{"formula": "La2MnFeSi4", "sg": "Amm2", "xc": "r²SCAN", "bulk modulus [GPa]": 89}
{"formula": "HfVIr", "sg": "Imma", "xc": "r²SCAN", "bulk modulus [GPa]": 227}
{"formula": "La2In3Al2", "sg": "C2/m", "xc": "r²SCAN", "bulk modulus [GPa]": 59}
{"formula": "SrIrSi", "sg": "P4/nmm", "xc": "r2SCAN+rVV10", "bulk modulus [GPa]": 45}
{"formula": "ZnRh2O4 (zinc rhodium oxide)", "sg": "Fd-3m", "xc": "r²SCAN", "bulk modulus [GPa]": 201}
{"formula": "Hf4RhIn", "sg": "P4/mmm", "xc": "r²SCAN", "bulk modulus [GPa]": 127}
{"formula": "La3Ni2Si2", "sg": "Immm", "xc": "r²SCAN", "bulk modulus [GPa]": 69}
{"formula": "ScSb2", "sg": "P4/nmm", "xc": "r²SCAN", "bulk modulus [GPa]": 71}
{"formula": "ZnBeTe2", "sg": "Pna2_1", "xc": "r2SCAN+rVV10", "bulk modulus [GPa]": 56}
{"formula": "C10H8N2O4S", "sg": "P-1", "xc": "r2SCAN+rVV10", "bulk modulus [GPa]": 18}
{"formula": "NaAg4Br5", "sg": "I4/mmm", "xc": "GGA-PBEsol", "bulk modulus [GPa]": 44}
{"formula": "SnSi2S6", "sg": "C2/c", "xc": "r²SCAN", "bulk modulus [GPa]": 26}